When Ti2GaN (P63/mmc) is calculated with r2SCAN meta-GGA, the ρλ product is 15.3 10⁻¹⁶ Ω m², the product of bulk resistivity and mean free path along the most favourable axis is 13.9 10⁻¹⁶ Ω m², the (ρλ)_max (worst axis) is 16.1 10⁻¹⁶ Ω m² and the spin polarization of the current (negative for minority spin) is 0.00 %. We ran r2SCAN meta-GGA on monoclinic Al1 Fe6 Ga2 (C2/m) and found that its ρλ product is 13.5 10⁻¹⁶ Ω m², its product of bulk resistivity and mean free path along the most favourable axis is 11.4 10⁻¹⁶ Ω m², its (ρλ)_max (worst axis) is 19.0 10⁻¹⁶ Ω m² and its spin polarization of the current (negative for minority spin) is 75 %.